| compound | symmetry | method | result |
|---|---|---|---|
| CuV₂Se₄ | C2/m, no. 12 | HSE06 hybrid DFT | unit cell volume 249.8 Å³; number of atoms in the cell 14 |
| Rb₂CuCl₄ (rubidium tetrachlorocuprate) | Cmce, no. 64 | GGA-PBEsol | unit cell volume (Z = 4) 766.1 Å³ |
| Y2AuPd3 | P4mm | SevenNet-0 (machine-learned potential) | unit cell volume 119.8 Å³; number of formula units Z 1 |
| Ca₃HfTiO₇ | I4mm, no. 107 | GGA-PBEsol | cell volume (24 atoms) 308.7 Å³ |
| PuOBr (plutonium oxybromide) | P4/nmm, no. 129 | r2SCAN+U | cell volume 132.0 Å³; number of formula units Z 2 |
| Rb₂SnTe₄ | P1̄, no. 2 | r2SCAN+rVV10 | volume of the conventional unit cell 586.7 Å³; number of atoms in the cell 14; volume per atom 41.91 Å³ |
| HfS₂ (hafnium disulfide) | R3̄m, no. 166 | r2SCAN+rVV10 | volume of the unit cell (hexagonal axes) 206.0 Å³; number of formula units Z 3 |
| K₂Ag₂TiSe₄ | C222, no. 21 | GGA-PBEsol | cell volume (18 atoms) 480.4 Å³ |
| Rb₂UO₄ (rubidium uranate) | Cmmm, no. 65 | r2SCAN meta-GGA | unit cell volume 334.0 Å³; number of formula units Z 2; volume per atom 23.86 Å³ |
| La2Rh2PbSn3 | Amm2 | r2SCAN meta-GGA | unit-cell volume 406.6 Å³; number of atoms in the cell 16; volume per atom 25.41 Å³ |
| CoPd₂Se₄ | C2/m, no. 12 | SG4 | volume of the unit cell 241.3 Å³; number of atoms in the cell 14 |
| PtSe | P4₂/mmc, no. 131 | r2SCAN meta-GGA | conventional cell volume (Z = 2) 86.88 Å³ |
| Sc₄Ni₃In | C2/m, no. 12 | r2SCAN meta-GGA | unit cell volume 276.4 Å³; number of atoms in the cell 16 |
| Ba₂ZrSnO₆ | P4/mmm, no. 123 | rigid-ion Morse (force field) | unit cell volume 144.3 Å³; number of atoms in the cell 10; volume per atom 14.43 Å³ |
| Ta5Al | C2/m | GGA-PBEsol | volume of the conventional unit cell (Z = 2) 209.1 Å³ |
| HgAgO | F-43m | r2SCAN meta-GGA | cell volume 199.6 Å³; number of atoms in the cell 12; volume per atom 16.64 Å³ |